{"compound": "Mg₃Pd₇P₂", "space_group": "#65", "method": "r2SCAN", "mean Mg Bader volume [Å³]": 6.4, "mean Pd Bader volume [Å³]": 20.5, "mean P Bader volume [Å³]": 16.5}
{"compound": "Zr₇Co₂Pd₂", "space_group": "#44", "method": "r2SCAN", "mean Zr Bader volume [Å³]": 17.2, "mean Co Bader volume [Å³]": 21.9, "mean Pd Bader volume [Å³]": 25.4}
{"compound": "KGaSb", "space_group": "Pmmn", "method": "r2SCAN+rVV10", "mean K Bader volume [Å³]": 24.0, "mean Ga Bader volume [Å³]": 22.3, "mean Sb Bader volume [Å³]": 47.1}
{"compound": "Mg₂Pt₂Al", "space_group": "#15", "method": "r2SCAN", "mean Mg Bader volume [Å³]": 6.3, "mean Pt Bader volume [Å³]": 33.2, "mean Al Bader volume [Å³]": 9.1}